Rb$_{3}$NbS$_{2}$Te$_{2}$ [Fmm2] by HISS => cell volume V (Z = 4) 1255 Å³
CsCl-type KF by DFT (r2SCAN) => cell volume V 32.12 Å³, number of atoms in the cell 2
FeSeI [I2$_{1}$2$_{1}$2$_{1}$] by DFT (r2SCAN) => cell volume V (Z = 4) 387.7 Å³
MnPt$_{4}$Zn$_{3}$ [Pmmm] by DFT (r2SCAN) => cell volume V 114.8 Å³, number of atoms in the cell 8
B2 ScRu [Pm-3m] by revTPSS => cell volume V 32.10 Å³, number of formula units Z 1
In$_{2}$Ga$_{2}$PAs$_{3}$ [Pmm2] by PET-OMat-S (machine-learned potential) => cell volume V 206.8 Å³, number of formula units Z 1
In$_{3}$ScO$_{6}$ [R$\bar{3}$] by DFT (PBEsol) => cell volume V (hexagonal axes, Z = 6) 764.3 Å³, volume per atom 12.74 Å³
Hf$_{7}$TiN$_{4}$ [Imm2] by r2SCAN+SOC => cell volume V 359.2 Å³, number of atoms in the cell 24
PbTiO$_{3}$ [Amm2] by PET-MAD-S 1.6 (machine-learned potential) => cell volume V (10 atoms) 125.9 Å³, volume per atom 12.59 Å³
TaSiC$_{2}$ [P6$_{3}$mc] by SevenNet-l3i5 (machine-learned potential) => cell volume V 99.60 Å³, number of formula units Z 2
NaSb [P21/c] by r2SCAN+rVV10 => cell volume V (16 atoms) 464.0 Å³
MgMnZn$_{4}$ [F$\bar{4}$3m] by DFT (r2SCAN) => cell volume V (Z = 4) 363.4 Å³
C$_{10}$H$_{18}$Br$_{2}$N$_{4}$Te$_{2}$Sn [P$\bar{1}$] by r2SCAN+D3(BJ) => cell volume V (37 atoms) 449.6 Å³
ZnSiO$_{3}$ [Ibam] by DFT (r2SCAN) => cell volume V (Z = 8) 494.0 Å³
BiSH [P4/nmm] by DFT (PBE) => cell volume V (Z = 2) 103.0 Å³
CaPbTi$_{2}$O$_{6}$ [Imm2] by SevenNet-0 (machine-learned potential) => cell volume V 242.2 Å³, number of atoms in the cell 20, volume per atom 12.11 Å³
KAlF$_{4}$ [I$\bar{4}$m2] by PET-MAD-S 1.6 (machine-learned potential) => cell volume V 183.2 Å³, number of formula units Z 2
TcPt$_{3}$O$_{6}$ [Cmmm] by MACE-MPA-0 (machine-learned potential) => cell volume V (Z = 2) 236.0 Å³
La$_{2}$BiTe$_{3}$ [Pccm] by r2SCAN+rVV10 => cell volume V (Z = 2) 387.2 Å³
Hg$_{4}$CdSe$_{4}$Te [Imm2] by DFT (r2SCAN) => cell volume V 614.3 Å³, number of formula units Z 2
In$_{2}$SiS [R$\bar{3}$m] by DFT (PBEsol) => cell volume V (hexagonal axes, Z = 3) 255.8 Å³
Fe$_{3}$Ni$_{2}$ [Pmna] by DFT (r2SCAN) => cell volume V (Z = 2) 114.0 Å³, volume per atom 11.40 Å³
LiAgTa2O6 [R3] by DFT (PBE) => cell volume V (hexagonal axes) 353.1 Å³, number of atoms in the cell 30, volume per atom 11.77 Å³
Hf2ON2 [P1] by r2SCAN+rVV10 => cell volume V 504.4 Å³, number of atoms in the cell 40, volume per atom 12.61 Å³